F1 N1 Np1 (Pmmn) by r2SCAN meta-GGA → unit cell volume (Z = 2) 86.82 Å³
Ag4 Cu1 Ir1 Ni1 (Cm) by MACE-MPA-0 (machine-learned potential) → unit cell volume 216.7 Å³, number of formula units Z 2, volume per atom 15.48 Å³
Al2 As5 B2 In4 Sb3 (Amm2) by SCAN → unit cell volume (32 atoms) 794.5 Å³
Hf2 Y1 (R-3m) by optB86b-vdW → unit cell volume (hexagonal axes) 220.2 Å³, number of formula units Z 3
SrSnN2 (I-42d) by DFT (PBEsol) → unit cell volume (Z = 4) 267.3 Å³
rutile HfO2 by MACE-MPA-0 (machine-learned potential) → unit cell volume (Z = 2) 76.42 Å³
Co16 Fe1 Mo1 (C2/m) by EAM (force field) → unit cell volume (Z = 2) 411.8 Å³
Cd1 Sc2 Sn2 Zn1 (Amm2) by optPBE-vdW → unit cell volume 261.6 Å³, number of atoms in the cell 12
H1 N1 O1 Si1 (Cc) by HSE06 hybrid DFT → unit cell volume (16 atoms) 179.5 Å³
LaTaN2Se (P4mm) by r2SCAN meta-GGA → unit cell volume (Z = 1) 94.95 Å³, volume per atom 18.99 Å³
Al1 Na1 S2 (P-3m1) by vdW-DF-C09 → unit cell volume 72.32 Å³, number of formula units Z 1
As1 F1 Li4 (R-3m) by DFT (PBEsol) → unit cell volume (hexagonal axes) 234.9 Å³, number of formula units Z 3